formula	space group	system	functional	remark	result
As20Se80 glass	-	-	r2SCAN	a learned potential made the glass	static k value 9.562
cubic TiW	Fd-3m	V_W^× defect, in the tungsten-rich limit	r2SCAN	ends as Ti on W's site beside a vacancy of Ti	defect formation energy 2.4 eV
SeS	P1	electrons	r2SCAN + spin-orbit coupling	-	Seebeck coefficient α for a doping density of 1e+18/cm³ at 300 K -562 uV/K; Seebeck coefficient α for a doping density of 1e+19/cm³ at 300 K -365 uV/K; Seebeck coefficient α for a doping density of 1e+20/cm³ at 300 K -181 uV/K; Seebeck coefficient α for a doping density of 1e+21/cm³ at 300 K -70 uV/K
TaRh2Zn	I4/mmm	-	r2SCAN	-	E_form -0.6 eV/atom